Computed values

[r²SCAN] Nb₄Sn₂C (Pbam, orthorhombic): reflectivity for light of wavelength 450 nm = 49 %, reflectivity for light of wavelength 550 nm = 52 %, reflectivity for light of wavelength 633 nm = 51 %, reflectivity for light of wavelength 650 nm = 51 %
[r²SCAN] RbMo₃O₆ (P2₁/m, monoclinic): net magnetization = 0.00 Bohr magnetons per atom
[r²SCAN] ZrRhPtIn (I-4m2, tetragonal): unscreened Drude plasma frequency ħω_p = 2.14 eV, lowest bare plasma energy over all polarisations = 1.72 eV, lowest plasmon energy = 13.67 eV, fraction of incident sunlight absorbed by an opaque specimen = 47 %, visible light transmission (VLT) through a 10 nm film = 17 %, spectral extent of optical hyperbolicity = 0.00 eV
[r²SCAN] La₂ZnGe₃ (Fmmm, orthorhombic): average La Bader charge = 1.42 e, average Zn Bader charge = -0.29 e, average Ge Bader charge = -0.85 e
[r²SCAN] Ni21InB20 (Pm-3m): Drude plasma energy ħΩ_p = 2.48 eV, Fermi velocity vF (rms) = 2.20 ×10⁵ m/s, ρ·λ = 18.7 ×10⁻¹⁶ Ω m²
[r²SCAN] V₂FePd₃ (P4/mmm, tetragonal), neutral iron monovacancy (v_Fe), Fe-rich: energy of formation = 1.29 eV
[r²SCAN] ZnSc₂O₄ (C2/m, monoclinic), (100) slab: surface ionization potential (IP) = 7.06 eV
[r2SCAN0] Cs₂Hg₃I₈ (Cm, monoclinic): ΔHf = -0.91 eV atom⁻¹
[r²SCAN] LiBa₃TaO₆ (R-3c, rhombohedral): magnitude of CQ(Ba) = 62.5 MHz, highest Ba NQR frequency = 35.1 MHz, electric field gradient (EFG) Vzz at tantalum nuclei = -4.39 ×10²¹ V/m², EFG asymmetry parameter η at the Ta site = 0.00, magnitude of CQ(Ta) = 336 MHz, highest Ta NQR frequency = 72.1 MHz
[G0W0 from r2SCAN] Mn₅O₈ (C2/m, monoclinic), start: r²SCAN: Eg (G0W0/r2SCAN) = 1.68 eV, smallest same-spin direct gap from G0W0 on top of r²SCAN = 1.90 eV, CBM spin splitting (G0W0, r²SCAN starting point) = 0.00 eV, valence band edge spin splitting (G0W0 on r2SCAN) = 0.00 eV
[r²SCAN] CsTlRu₂O₈ (C2/m, monoclinic): atomic volume = 19.8 Å3/atom
[r2SCAN+rVV10] ζ-Fe2N-type W₂C(101) on t-HfO₂(101): shortest interatomic distance across the interface = 2.16 angstrom, interface dipole barrier = 0.48 eV
[r2SCAN+rVV10] 1T-ZrS2 (P-3m1): rms atomic displacement of zirconium per Cartesian direction at 0 K = 0.042 angstrom, rms atomic displacement of sulfur per Cartesian direction at 0 K = 0.051 angstrom
[r2SCAN+rVV10] CsGd₂Ag₃Te₅ (Cmcm, orthorhombic): elastic modulus c11 = 71.9 GPa, elastic modulus c12 = 33.8 GPa, elastic modulus c13 = 16.8 GPa, elastic modulus c22 = 55.5 GPa, elastic modulus c23 = 20.8 GPa, elastic modulus c33 = 71.4 GPa
[HSE] C3S (Ca₃SiO₅) (P6₃mc, hexagonal), neutral oxygen monovacancy (VO) (site 3 of 3), 36-atom cell: calculated widest band gap in the vicinity of the Fermi level = 3.497 eV, calculated energy gap between occupied and unoccupied states = 3.497 eV
[PBEsol+DMFT] W₂MnPd₉ (P4/mmm, tetragonal): highest long-lived on-site d-electron moment in the paramagnetic (PM) phase = 4.090 μ_B, maximum equal-time d-shell moment = 4.155 μ_B
[r²SCAN] Sr₂SnO(PO₄)₂ (C2/c, monoclinic): elastic modulus c44 = 48.3 GPa, elastic modulus c55 = 68.5 GPa, elastic modulus c66 = 27.7 GPa, elastic modulus c15 = -11.1 GPa, elastic modulus c25 = 10.3 GPa, elastic modulus c35 = 26.6 GPa
[r2SCAN+U+rVV10] RbCu₂MoBr₈ (P-1, triclinic): n(Rb 4p) per atom summed over filled states = 6.0, occupied Rb 4p band centre relative to the VBM = -9.85 eV, n(Cu 3d) per atom summed over filled states = 9.5, occupied Cu 3d band centre relative to the VBM = -2.21 eV, n(Mo 4d) per atom summed over filled states = 4.6, occupied Mo 4d band centre relative to the VBM = -2.59 eV
[r²SCAN] Nb₂MnAl₃ (P6₃/mmc, hexagonal): ΔHf = -0.40 eV atom⁻¹
[r2SCAN+rVV10] α-Ti₃SiC₂(0001) on monoclinic LaTaO₄(001) (remark: this method failed a lab check: work of separation): work of separation W_sep = 1.92 J/m^2
[r²SCAN] Ba₄HfRu₃O₁₂ (R-3m, rhombohedral): ΔHf = -2.46 eV atom⁻¹
[HSE06 + SOC] ordered Cd₀.₂₅Zn₀.₇₅O (P3m1, trigonal), conduction electrons: maximum S²σ/τ at 300 K = 2.0 ×10¹⁰ W/(m K² s), maximum S²σ/τ at 600 K = 5.3 ×10¹⁰ W/(m K² s), maximum S²σ/τ at 900 K = 9.4 ×10¹⁰ W/(m K² s)
[MACE-MPA-0 (machine-learned potential)] TaRuCo (P6₃/mmc, hexagonal), +3% uniaxial strain along [0001], other dimensions held (remark: without LO-TO splitting): highest-frequency Γ mode without LO–TO splitting = 226 cm-1
[r2SCAN+rVV10 with HSE06 band edges] film of cubic BN(110) on tetragonal MgF₂(100): valence band offset Ev(film) − Ev(substrate) = 5.34 eV, conduction band offset Ec(film) − Ec(substrate) = 1.50 eV
[r2SCAN+D3(BJ)] C8H4Cl2N2 (C2/c), at 2 GPa: CBM effective mass = 2.92 mₑ
[r²SCAN] Ca2Pt5Au5 (Pmmm): n(Pt 5d) per atom summed over filled states = 9.2, occupied Pt 5d band center relative to the Fermi level = -2.85 eV, n(Au 5d) per atom summed over filled states = 9.7, occupied Au 5d band center relative to the Fermi level = -4.53 eV
[r2SCAN+U] nickel diphosphate (Ni₂P₂O₇) (C2/m, monoclinic), (11-1) slab, 2 O termination above P, from the bulk band edges: surface ionization potential (IP) = 9.50 eV
[r²SCAN] Ti₂CuGa₂ (P4/mbm, tetragonal): unscreened Drude plasma frequency ħω_p = 2.49 eV, lowest bare plasma energy over all polarisations = 2.07 eV, lowest plasmon energy = 16.59 eV, fraction of incident sunlight absorbed by an opaque specimen = 46 %, visible light transmission (VLT) through a 10 nm film = 22 %, spectral extent of optical hyperbolicity = 0.00 eV
[r2SCAN+rVV10 shifted to the HSE06 gap] ordered Fr₂Te₀.₅Se₀.₅ (P4/mmm, tetragonal): calculated offset of the absorption onset above the band gap = 0.59 eV, direct optical absorption onset E_onset at 10 μm⁻¹ = 3.27 eV, α at 589 nm (direct transitions only) = 0.00 per μm, ideal PCE at 0.5 μm absorber thickness (direct transitions only) = 7.0 %
[r2SCAN+rVV10] Tl₂Nb₃Br₉ (C2/m, monoclinic), at 300 K: κph = 0.39 W/(m·K), κ_lat without phonon-isotope scattering = 0.39 W/(m·K), κph with boundary scattering for 100 nm grains = 0.33 W/(m·K), lattice thermal diffusivity αL = 0.28 mm²/s, constant-volume heat capacity = 1.39 MJ/(m³ K), heat-capacity-weighted relative anharmonic linewidth (% of phonon frequency) = 3.0
[r2SCAN + SOC] AgBSe₂ (P-1, triclinic), p-type conduction (remark: The undoped crystal's own electrons and holes change the coefficient by 10 μV/K or more up to 10¹⁸ per cm³ at 900 K, and the second set's often at heavier doping and lower temperature too. Those values hang on the gap, and on giving electrons and holes the same relaxation time. r2SCAN usually makes a gap too narrow. HSE06 gives these bands a gap of 1.67 eV): 900 K Seebeck coefficient when doped to 1e+18 carriers per cubic centimeter = 659 μV K⁻¹, 900 K Seebeck coefficient when doped to 1e+19 carriers per cubic centimeter = 485 μV K⁻¹, 900 K Seebeck coefficient when doped to 1e+20 carriers per cubic centimeter = 291 μV K⁻¹, 900 K Seebeck coefficient when doped to 1e+21 carriers per cubic centimeter = 120 μV K⁻¹
[r²SCAN] PmGdV₂O₈ (I-4m2, tetragonal): minimum vanadium–oxygen bond distance d_min = 1.71 angstrom, minimum gadolinium–oxygen bond distance d_min = 2.36 angstrom, minimum promethium–oxygen bond distance d_min = 2.38 angstrom